Calculated properties

In₂Na₃O₆Y in C2/m, monoclinic / r2SCAN / electron density of states mass: 0.35 m_e / effective density of conduction states at 300 K: 5.2e+18 per cm³ / distance to the next conduction band: 3.57 eV / hole mass: 4.5 m_e / hole density of states mass: 8.7 m_e / effective density of valence states at 300 K: 6.4e+20 per cm³
Hg2NiF8 in C2/m / r2SCAN+U+rVV10 / electron density of states mass: 6.1 m_e / effective density of conduction states at 300 K: 3.7e+20 per cm³ / distance to the next conduction band: 0.16 eV / hole mass: 2.3 m_e / hole density of states mass: 10 m_e / effective density of valence states at 300 K: 8.5e+20 per cm³
Na2DyHoS4 in P2/m / r2SCAN / electron density of states mass: 1.3 m_e / effective density of conduction states at 300 K: 3.6e+19 per cm³ / distance to the next conduction band: 0.01 eV / hole mass: 1.0 m_e / hole density of states mass: 2.0 m_e / effective density of valence states at 300 K: 7e+19 per cm³
Fe₂LaO₆Zn in Pm, monoclinic / r2SCAN+U / electron density of states mass: 1.0 m_e / effective density of conduction states at 300 K: 2.7e+19 per cm³ / distance to the next conduction band of its spin: 0.00 eV / hole mass: 0.64 m_e / hole density of states mass: 1.2 m_e / effective density of valence states at 300 K: 3.2e+19 per cm³
Na₃NbPb₂S₆ in C2/m, monoclinic / r2SCAN / electron density of states mass: 6.0 m_e / effective density of conduction states at 300 K: 3.7e+20 per cm³ / distance to the next conduction band: 0.02 eV / hole mass: 0.31 m_e / hole density of states mass: 0.79 m_e / effective density of valence states at 300 K: 1.8e+19 per cm³
C₁₂H₆O₄S₂ in P2₁/c, monoclinic / r2SCAN+rVV10 / electron density of states mass: 2.5 m_e / effective density of conduction states at 300 K: 1e+20 per cm³ / distance to the next conduction band: 0.11 eV / hole mass: 16 m_e / hole density of states mass: 19 m_e / effective density of valence states at 300 K: 2.1e+21 per cm³
C₉H₁₃NOS₂ in P2₁/m, monoclinic / r2SCAN+rVV10 / electron density of states mass: 12 m_e / effective density of conduction states at 300 K: 9.8e+20 per cm³ / distance to the next conduction band: 0.00 eV / hole mass: 12 m_e / hole density of states mass: 10 m_e / effective density of valence states at 300 K: 8e+20 per cm³
O₈Se₂TlV in C2/m, monoclinic / r2SCAN / electron density of states mass: 5.4 m_e / effective density of conduction states at 300 K: 3.1e+20 per cm³ / distance to the next conduction band of its spin: 1.00 eV / hole mass: 16 m_e / hole density of states mass: 12 m_e / effective density of valence states at 300 K: 1e+21 per cm³
AcCrO₆Te in P312, trigonal / r2SCAN+U / electron density of states mass: 0.63 m_e / effective density of conduction states at 300 K: 1.3e+19 per cm³ / distance to the next conduction band of its spin: 0.70 eV / hole mass: 16 m_e / hole density of states mass: 11 m_e / effective density of valence states at 300 K: 9.3e+20 per cm³
BrMoNdO₄ in P1̄, triclinic / r2SCAN / electron density of states mass: 1.4 m_e / effective density of conduction states at 300 K: 4.2e+19 per cm³ / distance to the next conduction band: 0.29 eV / hole mass: 1.7 m_e / hole density of states mass: 5.9 m_e / effective density of valence states at 300 K: 3.6e+20 per cm³
Mg₃N₆TiZr₂ in C2/m, monoclinic / r2SCAN / electron density of states mass: 0.73 m_e / effective density of conduction states at 300 K: 1.6e+19 per cm³ / distance to the next conduction band: 0.87 eV / hole mass: 0.70 m_e / hole density of states mass: 1.1 m_e / effective density of valence states at 300 K: 2.9e+19 per cm³
C₆H₄Cl₂N₂O in C2/c, monoclinic / r2SCAN+rVV10 / electron density of states mass: 6.5 m_e / effective density of conduction states at 300 K: 4.2e+20 per cm³ / distance to the next conduction band: 0.00 eV / hole mass: 5.3 m_e / hole density of states mass: 7.9 m_e / effective density of valence states at 300 K: 5.6e+20 per cm³
Cs₃F₈Re in P6₃mc, hexagonal / r2SCAN / electron density of states mass: 28 m_e / effective density of conduction states at 300 K: 3.7e+21 per cm³ / distance to the next conduction band of its spin: 0.00 eV / distance to the conduction bottom of the other spin: 0.33 eV / hole density of states mass: 19 m_e / effective density of valence states at 300 K: 2.1e+21 per cm³
Br₆KTcTl in P3̄1c, trigonal / r2SCAN+rVV10 / electron density of states mass: 10 m_e / effective density of conduction states at 300 K: 8.1e+20 per cm³ / distance to the next conduction band of its spin: 0.00 eV / hole mass: 0.81 m_e / hole density of states mass: 0.75 m_e / effective density of valence states at 300 K: 1.6e+19 per cm³
CdCs₂O₄Sn in I4̄, tetragonal / r2SCAN / electron density of states mass: 0.37 m_e / effective density of conduction states at 300 K: 5.7e+18 per cm³ / distance to the next conduction band: 3.10 eV / hole mass: 4.4 m_e / hole density of states mass: 5.5 m_e / effective density of valence states at 300 K: 3.3e+20 per cm³
Zn2Ti2SnO7 in Cmcm / r2SCAN / electron density of states mass: 2.6 m_e / effective density of conduction states at 300 K: 1e+20 per cm³ / distance to the next conduction band: 0.07 eV / hole mass: 2.6 m_e / hole density of states mass: 4.3 m_e / effective density of valence states at 300 K: 2.2e+20 per cm³
F₈RaSc₂ in C2, monoclinic / r2SCAN / electron density of states mass: 17 m_e / effective density of conduction states at 300 K: 1.7e+21 per cm³ / distance to the next conduction band: 0.03 eV / hole mass: 14 m_e / hole density of states mass: 13 m_e / effective density of valence states at 300 K: 1.2e+21 per cm³
orthorhombic LaO₃Yb in Pnma, orthorhombic / r2SCAN / electron density of states mass: 19 m_e / effective density of conduction states at 300 K: 2.1e+21 per cm³ / distance to the next conduction band of its spin: 0.00 eV / distance to the conduction bottom of the other spin: 3.30 eV / hole mass: 2.3 m_e / hole density of states mass: 1.4 m_e
CaSb3O(PO4)3 in P21/m / r2SCAN / electron density of states mass: 1.5 m_e / effective density of conduction states at 300 K: 4.4e+19 per cm³ / distance to the next conduction band: 0.36 eV / hole mass: 3.8 m_e / hole density of states mass: 7.4 m_e / effective density of valence states at 300 K: 5e+20 per cm³
BiCuF₆ in Fm3̄m, cubic / r2SCAN / electron density of states mass: 15 m_e / effective density of conduction states at 300 K: 1.5e+21 per cm³ / distance to the next conduction band of its spin: 0.00 eV / hole mass: 0.37 m_e / hole density of states mass: 0.83 m_e / effective density of valence states at 300 K: 1.9e+19 per cm³
EuF₇Sn in P2₁, monoclinic / r2SCAN / electron density of states mass: 16 m_e / effective density of conduction states at 300 K: 1.7e+21 per cm³ / distance to the next conduction band of its spin: 0.00 eV / distance to the conduction bottom of the other spin: 3.74 eV / hole density of states mass: 17 m_e / effective density of valence states at 300 K: 1.8e+21 per cm³
MgAu(SeO3)2 in C2/m / r2SCAN / electron density of states mass: 7.8 m_e / effective density of conduction states at 300 K: 5.5e+20 per cm³ / distance to the next conduction band of its spin: 1.94 eV / hole mass: 6.7 m_e / hole density of states mass: 12 m_e / effective density of valence states at 300 K: 1.1e+21 per cm³
Cs₂F₆Ni in Fm3̄m, cubic / r2SCAN+U / electron density of states mass: 13 m_e / effective density of conduction states at 300 K: 1.2e+21 per cm³ / distance to the next conduction band: 0.02 eV / hole mass: 9.0 m_e / hole density of states mass: 16 m_e / effective density of valence states at 300 K: 1.6e+21 per cm³
La2Fe2O5S2 in C2/m / r2SCAN / electron density of states mass: 1.2 m_e / effective density of conduction states at 300 K: 3.4e+19 per cm³ / distance to the next conduction band of its spin: 0.16 eV / hole mass: 2.4 m_e / hole density of states mass: 5.0 m_e / effective density of valence states at 300 K: 2.8e+20 per cm³